Calculated properties

La₃FeO₆ (Cmc2₁), no spin; HSE (remark: doubtful: it includes the strain energy of another functional's geometry); energy relative to the ferromagnetic start: 3784 meV per Fe atom